Simulation summary

r2SCAN+rVV10, from the Fermi surface gives Lu2SnC (P63/mmc) an average plasma frequency ωp of 4.70 eV. r2SCAN+rVV10, from the Fermi surface gives K2PdAs (#63) an average plasma frequency ωp of 2.05 eV. r2SCAN, from the Fermi surface gives YB2C2 (P4/mbm) an average plasma frequency ωp of 5.20 eV. r2SCAN, from the Fermi surface predicts that CoGa10 (#123) has an average plasma frequency ωp of 7.13 eV. r2SCAN+rVV10, from the Fermi surface predicts that La2GeCl2 (C2/m) has an average plasma frequency ωp of 2.07 eV. r2SCAN, from the Fermi surface predicts that YThPt2Ge4 (#71) has an average plasma frequency ωp of 2.94 eV. r2SCAN+rVV10, from the Fermi surface predicts that HoZrSb (#139) has an average plasma frequency ωp of 3.32 eV. PBEsol, from the Fermi surface gives Ca4IrN3 (P21/m) an average plasma frequency ωp of 3.38 eV. r2SCAN+rVV10, from the Fermi surface predicts that Pr2Ru3Rh3B4 (#191) has an average plasma frequency ωp of 3.63 eV. r2SCAN+rVV10, from the Fermi surface predicts that Ba2Ga2Se (#166) has an average plasma frequency ωp of 2.08 eV. r2SCAN+rVV10, from the Fermi surface gives PrRh2IrB2 (#66) an average plasma frequency ωp of 4.57 eV. r2SCAN, from the Fermi surface gives RhIr3B (#156) an average plasma frequency ωp of 6.52 eV.